{"compound": "Al3 Sb3 Ti4 Zr6", "space_group": "P6̄2m", "method": "r²SCAN", "net magnetic moment per f.u. [Bohr magnetons]": 0.00}
{"compound": "Al3 Mg1 N3 O1", "space_group": "Pmn2₁", "method": "HSE", "net magnetic moment per f.u. [Bohr magnetons]": 0.00}
{"compound": "Hg3B2F7", "space_group": "R-3m", "method": "r2SCAN+rVV10", "net magnetic moment per f.u. [Bohr magnetons]": 0.00}
{"compound": "B1 O3 Y1", "space_group": "R3̄c", "method": "GGA-PBE", "net magnetic moment per f.u. [Bohr magnetons]": 0.00}
{"compound": "Zr2WRe3", "space_group": "R-3m", "method": "r²SCAN", "net magnetic moment per f.u. [Bohr magnetons]": 0.00}
{"compound": "B2 Ir2 Th1", "space_group": "Fddd", "method": "GGA-PBEsol", "net magnetic moment per f.u. [Bohr magnetons]": 0.00}
{"compound": "N1 O2 V2", "space_group": "Cc", "method": "r²SCAN", "net magnetic moment per f.u. [Bohr magnetons]": 3.0}
{"compound": "NiO", "space_group": "Fm-3m", "method": "revPBE", "remark": "not the ground state", "net magnetic moment per f.u. [Bohr magnetons]": 1.89}
{"compound": "Bi1 Pd1", "space_group": "P4̄3m", "method": "r²SCAN", "net magnetic moment per f.u. [Bohr magnetons]": 0.00}
{"compound": "Cu2 H3 I1 O3", "space_group": "R3̄m", "method": "GGA-PBEsol", "remark": "another spin order may be lower", "net magnetic moment per f.u. [Bohr magnetons]": 0.89}
{"compound": "Pt4 Sb1 Te7", "space_group": "P3m1", "method": "optB86b-vdW", "net magnetic moment per f.u. [Bohr magnetons]": 0.00}
{"compound": "Bi1 Na1 O6 Ti2", "space_group": "P4mm", "method": "r2SCAN+rVV10", "net magnetic moment per f.u. [Bohr magnetons]": 0.00}